Simulation summary

Si-I, substitutional arsenic atom adjacent to a substitutional nitrogen atom (As(Si)–N(Si)) by HSE (remark: shallow levels aren't counted) => equilibrium charge state over the whole gap 0 e